Crystal; Symmetry; Case; Method; Remark; Result
PtNbTe5; Cmcm, No. 63; -; r2SCAN+rVV10; -; "free-carrier plasma frequency 3.04 eV; rms Fermi velocity ⟨v_F²⟩^(1/2) 7.04 ×10⁵ m/s; ρλ 39.4 ×10⁻¹⁶ Ω m²; minimum unscreened plasma frequency 0.96 eV; maximum plasma frequency 4.14 eV; ρλ product along the best axis 23.1 ×10⁻¹⁶ Ω m²"
LaInAs2O8; I-4, No. 82; at 300 K; r2SCAN; -; "phonon frequency at which cumulative κ_lat reaches 50% of the total 68 1/cm; phonon frequency at which cumulative κ_lat reaches 90% of the total 313 1/cm"
CsSrCo2Br8; P-1; -; r2SCAN+U+rVV10; -; "average Bader charge of Cs 0.87 e; average Bader charge of Sr 1.61 e; average Bader charge of Co 1.10 e; average Bader charge of Br -0.58 e"
FeGa; R-3m; Cu substituting for Fe (site 1 of 3), 1 in 13; vdW-DF2; doubtful: it includes the strain energy of another functional's geometry; substitutional energy 0.67 eV
La2Ir5Ga2; R-3m; -; r2SCAN; -; "PDOS(EF) of lanthanum 5d orbitals per eV per atom of La 0.51; PDOS(EF) of lanthanum 4f orbitals per eV per atom of La 0.070; PDOS(EF) of iridium 5d orbitals per eV per atom of Ir 0.57; PDOS(EF) of gallium 4s orbitals per eV per atom of Ga 0.034; PDOS(EF) of gallium 4p orbitals per eV per atom of Ga 0.31"
In3Fe2Ce; P6/mmm, No. 191; -; PET-OMat-S (machine-learned potential); -; E_f 0.08 eV per atom
CaAg2C2O6; R-3, No. 148; -; r2SCAN; -; "m*_DOS (electrons) 0.65 m_0; conduction-band effective DOS at 300 K 1.3e+19 per cm³; CB1–CB2 separation 2.68 eV; mh 6.4 m_0; hole DOS mass mdh 16 m_0; 300 K effective density of valence-band states NV 1.6e+21 per cm³"
ZnCdLi2As2; R3m, No. 160; -; PBEsol; without LO-TO splitting; highest-frequency Γ mode without LO–TO splitting 345 1/cm
P-3m1 CaMg2N2(10-11) on P4/mmm K2PdCl4(001); -; -; r2SCAN+rVV10; -; "work of separation (WoS) 0.43 J/m2; shortest interfacial contact distance 2.56 Å; interfacial dipole 0.91 eV"
Al2Te2IBr; Cm, No. 8; -; r2SCAN; -; "mean optical dielectric constant 4.40; average total dielectric constant (electronic + ionic) 6.0; mean polar optical phonon energy 25 meV; mean energy of the phonon modes ⟨Eph⟩ 20 meV"
Np3Tl2KS8; R3m, No. 160; -; HSE06; -; calculated Eg 0.00 eV
Al7Au3Ho; R-3c, No. 167; -; r2SCAN; -; "shear modulus 69.6 GPa; Young's modulus 174 GPa; Poisson's ratio 0.25; density 8.03 g/cm³; bulk modulus −V(∂P/∂V) 114 GPa; universal anisotropy factor AU 0.22"
Sr10Si10O; Immm, No. 71; -; HSE06; -; calculated Eg 0.00 eV
BaB4S7; Pmn21; -; HSE06; -; "calculated minimum direct energy gap 3.78 eV; calculated fundamental gap including spin–orbit effects 3.76 eV"
RbCsH2Se2; P1, No. 1; -; r2SCAN; -; "ω_max(Γ) of the simulation cell 2370 1/cm; mixing energy relative to CsHSe and RbHSe in the P-1 structure 7.043 meV per atom"
Ni9FeMn2; P4/mmm, No. 123; -; r2SCAN; -; cell volume per atom 11.1 Å^3/atom
MoPdCu2Te4; P-42m, No. 111; -; r2SCAN; -; bulk modulus B0 39 GPa
Fr2B2S5; Cmcm, No. 63; -; r2SCAN+rVV10; -; "electron effective mass along a 1.3 m_0; me* along b 1.9 m_0; c-axis electron effective mass 4.3 m_0"
Nb2MnSrN4; Cmcm, No. 63; -; r2SCAN; -; "free-carrier plasma frequency 1.09 eV; rms Fermi velocity ⟨v_F²⟩^(1/2) 2.60 ×10⁵ m/s; ρλ 126 ×10⁻¹⁶ Ω m²; minimum unscreened plasma frequency 0.44 eV; maximum plasma frequency 1.73 eV; ρλ product along the best axis 55.8 ×10⁻¹⁶ Ω m²"
ZrLu2O5; Cmcm, No. 63; neutral lutetium vacancy, Lu-rich; r2SCAN; -; defect formation energy 13.62 eV
Cr4AlPdS8; I-4m2, No. 119; -; r2SCAN shifted to the HSE06 gap; -; "long-wavelength index of refraction 3.06; high-frequency dielectric constant 9.38; RI at 589 nm 3.66; double refraction at long wavelengths 0.149; birefringence value (Δn) at λ = 589 nm 0.118; threshold energy for direct absorption of 1 per micrometer 1.40 eV"
GaZn4La2Si3; P-4m2, No. 115; -; r2SCAN; -; "imaginary part of the interband dielectric function at 3 eV 19; imaginary part of the interband dielectric function at 5 eV 7.5"
Al8SbAs7; F-43m; Ge on Sb's site; r2SCAN, against HSE06's band edges; -; "acceptor energy level EA measured from the top of the valence band 0.22 eV; ionisation energy of the defect's deepest level with respect to the closer band edge 0.22 eV"
Be2SeS; Pmn21; wavelength: 248, thickness: 2000, diameter: 50, bias: 3, gap: HSE06, bands: semilocal; HSE06, with r2SCAN's spin-orbit correction; -; calculated absorber energy bandgap (Eg) in the photodiode 3.42 eV